When Ba4PtBiP (barium platinum bismuth phosphide) (P4/mmm) (compare: mixture) is calculated with BEEF-vdW against the same mixture, the BEEF-vdW energy relative to the mixture of competing phases is 54 meV/atom.